Simulation summary

We ran r2SCAN with the RPA's correction on a neutral O vacancy in RhTc2O6 in P-31m and found that its oxygen vacancy energy E_vac with the random-phase approximation (RPA) correction is 3.51 eV.